Computed values

Task: estimate the r²SCAN result for La5CS4 (space group I4/m).
Answer: ħω_p 4.42 eV, rms Fermi velocity ⟨v_F²⟩^(1/2) 6.81 ×10⁵ m/s, ρ·λ 17.5 ×10⁻¹⁶ Ω m², smallest intraband plasma frequency 4.24 eV, highest plasma frequency ω_p in any direction 4.77 eV and ρ_0λ along the best axis 15.1 ×10⁻¹⁶ Ω m²

Q: What does r²SCAN give for Ba2Pt3Ge5 (space group Ibam)?
A: The ħω_p is 3.26 eV, the rms Fermi velocity ⟨v_F²⟩^(1/2) is 4.91 ×10⁵ m/s, the ρ·λ is 24.5 ×10⁻¹⁶ Ω m², the smallest intraband plasma frequency is 2.62 eV, the highest plasma frequency ω_p in any direction is 3.62 eV and the ρ_0λ along the best axis is 19.7 ×10⁻¹⁶ Ω m².

Task: estimate the r²SCAN result for Al5RhCr (space group P4/mmm).
Answer: ħω_p 4.99 eV, rms Fermi velocity ⟨v_F²⟩^(1/2) 6.58 ×10⁵ m/s, ρ·λ 13.8 ×10⁻¹⁶ Ω m², smallest intraband plasma frequency 4.03 eV, highest plasma frequency ω_p in any direction 5.41 eV and ρ_0λ along the best axis 12.1 ×10⁻¹⁶ Ω m²

Q: What does r²SCAN give for ZnBa3Si3 (space group Imm2)?
A: The ħω_p is 1.64 eV, the rms Fermi velocity ⟨v_F²⟩^(1/2) is 3.96 ×10⁵ m/s, the ρ·λ is 84.6 ×10⁻¹⁶ Ω m², the smallest intraband plasma frequency is 0.33 eV, the highest plasma frequency ω_p in any direction is 2.45 eV and the ρ_0λ along the best axis is 40.7 ×10⁻¹⁶ Ω m².

Q: What does r²SCAN give for Sn4ZnPt3Y2 (space group P-4m2)?
A: The ħω_p is 4.46 eV, the rms Fermi velocity ⟨v_F²⟩^(1/2) is 6.53 ×10⁵ m/s, the ρ·λ is 17.6 ×10⁻¹⁶ Ω m², the smallest intraband plasma frequency is 3.79 eV, the highest plasma frequency ω_p in any direction is 4.75 eV and the ρ_0λ along the best axis is 15.8 ×10⁻¹⁶ Ω m².

Q: What does r²SCAN give for PtIrRh2La6 (space group R3)?
A: The ħω_p is 2.35 eV, the rms Fermi velocity ⟨v_F²⟩^(1/2) is 3.00 ×10⁵ m/s, the ρ·λ is 28.6 ×10⁻¹⁶ Ω m², the smallest intraband plasma frequency is 2.31 eV, the highest plasma frequency ω_p in any direction is 2.44 eV and the ρ_0λ along the best axis is 28.1 ×10⁻¹⁶ Ω m².

Task: estimate the r²SCAN result for ErAl2 (space group Fd-3m).
Answer: ħω_p 3.87 eV, rms Fermi velocity ⟨v_F²⟩^(1/2) 4.21 ×10⁵ m/s and ρ·λ 15.8 ×10⁻¹⁶ Ω m²

Task: estimate the r²SCAN result for IrInSc2O8 (space group Cmmm).
Answer: ħω_p 0.85 eV, rms Fermi velocity ⟨v_F²⟩^(1/2) 1.57 ×10⁵ m/s, ρ·λ 111 ×10⁻¹⁶ Ω m², smallest intraband plasma frequency 0.57 eV, highest plasma frequency ω_p in any direction 0.99 eV and ρ_0λ along the best axis 88.3 ×10⁻¹⁶ Ω m²

Task: estimate the r²SCAN result for YbPdH3 (space group Pm-3m).
Answer: ħω_p 4.34 eV, rms Fermi velocity ⟨v_F²⟩^(1/2) 5.50 ×10⁵ m/s and ρ·λ 14.8 ×10⁻¹⁶ Ω m²

Task: estimate the r²SCAN result for In2Pt4YLa (space group P-6m2).
Answer: ħω_p 4.50 eV, rms Fermi velocity ⟨v_F²⟩^(1/2) 5.66 ×10⁵ m/s, ρ·λ 15.3 ×10⁻¹⁶ Ω m², smallest intraband plasma frequency 3.61 eV, highest plasma frequency ω_p in any direction 4.88 eV and ρ_0λ along the best axis 13.2 ×10⁻¹⁶ Ω m²

Q: What does r²SCAN give for In2AuAg2Pd2 (space group C2/m)?
A: The ħω_p is 6.64 eV, the rms Fermi velocity ⟨v_F²⟩^(1/2) is 9.98 ×10⁵ m/s, the ρ·λ is 11.5 ×10⁻¹⁶ Ω m², the smallest intraband plasma frequency is 6.09 eV, the highest plasma frequency ω_p in any direction is 7.04 eV and the ρ_0λ along the best axis is 10.2 ×10⁻¹⁶ Ω m².

Task: estimate the r²SCAN result for GaCu4Sc (space group F-43m).
Answer: ħω_p 1.14 eV, rms Fermi velocity ⟨v_F²⟩^(1/2) 3.39 ×10⁵ m/s and ρ·λ 159 ×10⁻¹⁶ Ω m²

Task: estimate the r²SCAN result for Fe2VNb (space group P4/mmm).
Answer: ħω_p 4.93 eV, rms Fermi velocity ⟨v_F²⟩^(1/2) 4.10 ×10⁵ m/s, ρ·λ 8.81 ×10⁻¹⁶ Ω m², smallest intraband plasma frequency 4.12 eV, highest plasma frequency ω_p in any direction 5.29 eV and ρ_0λ along the best axis 7.75 ×10⁻¹⁶ Ω m²

Q: What does r²SCAN give for Mn5SiP2 (space group Immm)?
A: The ħω_p is 3.05 eV, the rms Fermi velocity ⟨v_F²⟩^(1/2) is 3.09 ×10⁵ m/s, the ρ·λ is 17.6 ×10⁻¹⁶ Ω m², the smallest intraband plasma frequency is 2.77 eV, the highest plasma frequency ω_p in any direction is 3.51 eV and the ρ_0λ along the best axis is 14.0 ×10⁻¹⁶ Ω m².

Task: estimate the r²SCAN result for Rh2MnSc (space group Fm-3m).
Answer: ħω_p 4.31 eV, rms Fermi velocity ⟨v_F²⟩^(1/2) 4.21 ×10⁵ m/s, ρ·λ 14.2 ×10⁻¹⁶ Ω m² and current spin polarisation P -39 %

Task: estimate the r²SCAN result for RhY6Se3S2 (space group C2/m).
Answer: ħω_p 2.77 eV, rms Fermi velocity ⟨v_F²⟩^(1/2) 4.12 ×10⁵ m/s, ρ·λ 28.0 ×10⁻¹⁶ Ω m², smallest intraband plasma frequency 2.20 eV, highest plasma frequency ω_p in any direction 3.38 eV and ρ_0λ along the best axis 20.2 ×10⁻¹⁶ Ω m²

Q: What does r²SCAN+U+rVV10 give for CuMnBr5 (space group C2/c)?
A: The ħω_p is 0.60 eV, the rms Fermi velocity ⟨v_F²⟩^(1/2) is 1.08 ×10⁵ m/s, the ρ·λ is 162 ×10⁻¹⁶ Ω m², the smallest intraband plasma frequency is 0.49 eV, the highest plasma frequency ω_p in any direction is 0.65 eV and the ρ_0λ along the best axis is 130 ×10⁻¹⁶ Ω m².

Q: What does r²SCAN give for Zn2ZrSc2 (space group P4/mbm)?
A: The ħω_p is 2.63 eV, the rms Fermi velocity ⟨v_F²⟩^(1/2) is 2.67 ×10⁵ m/s, the ρ·λ is 21.1 ×10⁻¹⁶ Ω m², the smallest intraband plasma frequency is 2.10 eV, the highest plasma frequency ω_p in any direction is 3.45 eV and the ρ_0λ along the best axis is 13.2 ×10⁻¹⁶ Ω m².

Task: estimate the r²SCAN result for Au5Mn3 (space group C2/m).
Answer: ħω_p 4.29 eV, rms Fermi velocity ⟨v_F²⟩^(1/2) 5.98 ×10⁵ m/s, ρ·λ 16.8 ×10⁻¹⁶ Ω m², smallest intraband plasma frequency 3.90 eV, highest plasma frequency ω_p in any direction 4.52 eV and ρ_0λ along the best axis 14.9 ×10⁻¹⁶ Ω m²

Q: What does r²SCAN+U give for FeBiSbO6 (space group P312)?
A: The ħω_p is 1.94 eV, the rms Fermi velocity ⟨v_F²⟩^(1/2) is 3.60 ×10⁵ m/s, the ρ·λ is 51.1 ×10⁻¹⁶ Ω m², the smallest intraband plasma frequency is 1.80 eV, the highest plasma frequency ω_p in any direction is 2.19 eV and the ρ_0λ along the best axis is 41.0 ×10⁻¹⁶ Ω m².

Q: What does r²SCAN give for SnNi10P3 (space group P-3m1)?
A: The ħω_p is 1.29 eV, the rms Fermi velocity ⟨v_F²⟩^(1/2) is 1.50 ×10⁵ m/s, the ρ·λ is 49.9 ×10⁻¹⁶ Ω m², the smallest intraband plasma frequency is 1.13 eV, the highest plasma frequency ω_p in any direction is 1.56 eV and the ρ_0λ along the best axis is 37.5 ×10⁻¹⁶ Ω m².

Q: What does r²SCAN give for NaEuTl2 (space group Fm-3m)?
A: The ħω_p is 4.19 eV, the rms Fermi velocity ⟨v_F²⟩^(1/2) is 5.95 ×10⁵ m/s and the ρ·λ is 17.8 ×10⁻¹⁶ Ω m².

Q: What does r²SCAN give for Cu4MgSc (space group F-43m)?
A: The ħω_p is 4.90 eV, the rms Fermi velocity ⟨v_F²⟩^(1/2) is 5.45 ×10⁵ m/s and the ρ·λ is 11.8 ×10⁻¹⁶ Ω m².

Q: What does r²SCAN give for Pt2FeV (space group P4/mmm)?
A: The ħω_p is 4.73 eV, the rms Fermi velocity ⟨v_F²⟩^(1/2) is 4.57 ×10⁵ m/s, the ρ·λ is 10.5 ×10⁻¹⁶ Ω m², the smallest intraband plasma frequency is 2.64 eV, the highest plasma frequency ω_p in any direction is 5.49 eV and the ρ_0λ along the best axis is 7.81 ×10⁻¹⁶ Ω m².

Task: estimate the r²SCAN result for Al3ZnSr3Ge2 (space group P-62m).
Answer: ħω_p 2.94 eV, rms Fermi velocity ⟨v_F²⟩^(1/2) 4.63 ×10⁵ m/s, ρ·λ 28.9 ×10⁻¹⁶ Ω m², smallest intraband plasma frequency 2.82 eV, highest plasma frequency ω_p in any direction 3.16 eV and ρ_0λ along the best axis 24.8 ×10⁻¹⁶ Ω m²

Task: estimate the r²SCAN result for ThLa2 (space group I4/mmm).
Answer: ħω_p 4.48 eV, rms Fermi velocity ⟨v_F²⟩^(1/2) 5.25 ×10⁵ m/s, ρ·λ 13.5 ×10⁻¹⁶ Ω m², smallest intraband plasma frequency 4.24 eV, highest plasma frequency ω_p in any direction 4.60 eV and ρ_0λ along the best axis 12.7 ×10⁻¹⁶ Ω m²

Q: What does r²SCAN give for Cr2N (space group P2/c)?
A: The ħω_p is 1.07 eV, the rms Fermi velocity ⟨v_F²⟩^(1/2) is 2.24 ×10⁵ m/s, the ρ·λ is 102 ×10⁻¹⁶ Ω m², the smallest intraband plasma frequency is 0.59 eV, the highest plasma frequency ω_p in any direction is 1.34 eV and the ρ_0λ along the best axis is 72.9 ×10⁻¹⁶ Ω m².

Q: What does r²SCAN give for Cu2Ag2AuZn2 (space group C2/m)?
A: The ħω_p is 8.01 eV, the rms Fermi velocity ⟨v_F²⟩^(1/2) is 12.3 ×10⁵ m/s, the ρ·λ is 9.73 ×10⁻¹⁶ Ω m², the smallest intraband plasma frequency is 7.29 eV, the highest plasma frequency ω_p in any direction is 8.82 eV and the ρ_0λ along the best axis is 8.16 ×10⁻¹⁶ Ω m².

Task: estimate the r²SCAN result for LaRb2F6 (space group P-62m).
Answer: ħω_p 0.63 eV, rms Fermi velocity ⟨v_F²⟩^(1/2) 0.48 ×10⁵ m/s, ρ·λ 65.4 ×10⁻¹⁶ Ω m², smallest intraband plasma frequency 0.42 eV, highest plasma frequency ω_p in any direction 0.91 eV and ρ_0λ along the best axis 34.8 ×10⁻¹⁶ Ω m²

Q: What does r²SCAN give for Sr2Ge3 (space group Cmcm)?
A: The ħω_p is 3.29 eV, the rms Fermi velocity ⟨v_F²⟩^(1/2) is 5.04 ×10⁵ m/s, the ρ·λ is 25.3 ×10⁻¹⁶ Ω m², the smallest intraband plasma frequency is 1.95 eV, the highest plasma frequency ω_p in any direction is 4.44 eV and the ρ_0λ along the best axis is 14.6 ×10⁻¹⁶ Ω m².

Task: estimate the r²SCAN result for IrRh4Ni (space group Cmc21).
Answer: ħω_p 4.82 eV, rms Fermi velocity ⟨v_F²⟩^(1/2) 3.08 ×10⁵ m/s, ρ·λ 7.34 ×10⁻¹⁶ Ω m², smallest intraband plasma frequency 3.95 eV, highest plasma frequency ω_p in any direction 6.14 eV and ρ_0λ along the best axis 4.82 ×10⁻¹⁶ Ω m²

Q: What does r²SCAN give for Al2IrLi (space group Fm-3m)?
A: The ħω_p is 7.32 eV, the rms Fermi velocity ⟨v_F²⟩^(1/2) is 8.65 ×10⁵ m/s and the ρ·λ is 8.37 ×10⁻¹⁶ Ω m².